DFT results

Pb₃SnO₆ (R-3, no. 148) was studied in DFT (LDA), where its theoretical band-gap energy equals 0.8 eV.